First-principles data

With r2SCAN, we obtain for tetragonal Pd2Zn5 (space group P4/mbm) an absorption cross section per unit volume of a small sphere in water from 400 to 700 nm of 22 μm²/μm³ and an absorption cross section per unit volume of a small sphere in water from 700 to 1350 nm of 3.8 μm²/μm³.
Calculations on rhombohedral MgIrF6(10-11) (space group R-3) (a half layer of Mg termination above F, from the bulk band edges) with r2SCAN yield a surface ionization potential (IP) of 7.45 eV.
Calculations on RbGeI3 (space group Pnma) with HSE06 yield a calculated band gap of 2.73 eV.
Calculations on electron carriers in rhombohedral TlIO3 (space group R3m) with HSE06 with spin–orbit coupling yield a thermopower S with 1e+18 carriers/cm³ at 300 K of -413 μV K⁻¹, a thermopower S with 1e+19 carriers/cm³ at 300 K of -219 μV K⁻¹ and a thermopower S with 1e+20 carriers/cm³ at 300 K of -69 μV K⁻¹.
Calculations on monoclinic Cs3AcNp2Te6 (space group C2/m) with r2SCAN+rVV10 yield an energy of cohesion of 4.14 eV/atom and a volumetric mass density of 6.06 g/cm^3.
With r2SCAN, we obtain for YAg2SnS4 (space group P2/m) a sulfur 3p occupation number per atom of 4.8 and a barycentre of the filled part of the S 3p band referenced to the Fermi energy of -3.48 eV.
With r2SCAN+rVV10, we obtain for hexagonal Ge2Sb2Te5 (space group P-3m1) a Vzz at the Ge nucleus of 0.28 ×10²¹ V/m², an asymmetry parameter η of the Ge EFG tensor of 0.00, a Ge quadrupolar coupling constant CQ (absolute value) of 1.32 MHz, a frequency of the uppermost Ge NQR line of 0.220 MHz, a Vzz at the Sb nucleus of 0.58 ×10²¹ V/m² and an asymmetry parameter η of the Sb EFG tensor of 0.00.
Calculations on Sn on In's site in In3AlSb4 (space group P-43m) with DD-RSH-CAM yield a (+1/0) thermodynamic transition level above the valence band edge of 0.92 eV and a (+1/0) thermodynamic transition level below the conduction band edge of 0.00 eV.
Calculations on tetragonal CsPb2Cl5 with r2SCAN and r2SCAN+rVV10 yield a largest ωLO among the polar modes of 221 cm^-1.
With r2SCAN, we obtain for monoclinic IrPTe (space group P21/c) a phonon cutoff frequency of 427 cm^-1, an average phonon frequency of 223 cm^-1, a Debye temperature θD from the average phonon frequency of 428 K, a width of the widest forbidden frequency range between phonon bands of 103 cm^-1, a ZPE of 41.5 meV/atom and a cV(298 K) of 0.191 J/g·K.
Calculations on tetragonal CaPd2Si2(001) (space group I4/mmm) (a half layer of Ca termination above Si) with r2SCAN yield a surface energy γ of 1.40 J/m².
With AM05, we obtain for trigonal Rh2Cu (space group P-3m1) a near-Fermi-level density of states (DOS, window half-width ≈ 0.4 eV) of 1.212 states/eV per atom.
Calculations on KIF6 (space group R-3) with r2SCAN yield an energy spacing of the two uppermost valence bands of 2.35 eV.
Calculations on Y2AgAuSe4 (space group P-6m2) with r2SCAN+rVV10 yield an electron mass m* in the basal (ab) plane of 0.91 mₑ and an electron effective mass along c of 0.26 mₑ.
Calculations on triclinic C6H15AgF6N3P (space group P-1) with r2SCAN+rVV10 yield an effective mass of electrons at an angle of 6° to [101] of 1.1 mₑ, an effective mass of electrons (4° from the normal to the a–c plane) of 1.7 mₑ and an electron effective mass me* at 22° from a of 3.5 mₑ.
Calculations on hexagonal Ni2BiTe (space group P-6m2) with r2SCAN (remark: metallic, and in good metals electrons carry most of the heat) yield a B/G ratio of 2.53, a longitudinal wave speed cL of 4.00 km s⁻¹, a vt of 2.03 km s⁻¹, an average sound velocity of 2.28 km s⁻¹, a T_Debye of 255 K and a minimum lattice thermal conductivity κ_min of 0.64 W/mK.
With r2SCAN, we obtain for hexagonal BaTiHO2 (space group P63/mmc) (no spin) a calculated band gap of 0.00 eV.
With r2SCAN, we obtain for a random alloy of CuAl0.25Ga0.75S2 (space group I-42d) a mixing energy per atom (ΔE_mix) of 0.5 meV/atom, a solid-solution interaction parameter W of 0.011 eV per shared site, a volumetric mass density of 4.18 g/cm^3 and a relative volume of mixing ΔV_mix/V_Vegard of 0.0 %.
Calculations on TiIBr2 (space group Amm2) with r2SCAN+U+rVV10 yield an effective hole mass parallel to a of 1.3 mₑ, a hole mass parallel to the c-axis of 13 mₑ and a hole effective mass along b of 26 mₑ.
With r2SCAN+rVV10, we obtain for a film of bcc Nb(111) on trigonal La2O3(0001) a shortest film–substrate distance of 2.09 Å and a dipole-induced potential shift at the interface of 1.37 eV.
Calculations on rhombohedral La3P2 (space group R-3m) with r2SCAN+rVV10 yield an average QTAIM charge of La of 1.20 e and an average QTAIM charge of P of -1.80 e.
Calculations on trigonal LiTlNbF6 (space group P-31c) with r2SCAN yield a me* of 29.00 mₑ.
With r2SCAN, we obtain for orthorhombic ZrCoCu (space group Cmcm) a second-order elastic constant C44 of 46.3 GPa, a second-order elastic constant C55 of 101 GPa and a second-order elastic constant C66 of 60.2 GPa.
With r2SCAN+rVV10, we obtain for monoclinic Mg(NO3)2·2H2O (space group P21/c) a phonon cutoff frequency of 3693 cm^-1, a highest longitudinal-optic mode frequency at the Brillouin zone centre of 3693 cm^-1, an average phonon frequency of 849 cm^-1, a Debye temperature θD from the average phonon frequency of 1628 K, a width of the widest forbidden frequency range between phonon bands of 1904 cm^-1 and a ZPE of 157.8 meV/atom.